Simulation summary

[WC] FeCo2AlC [P4/mmm, no. 123] (remark: other calculations of this phase find no net moment): total spin moment = 1.07 μB/formula unit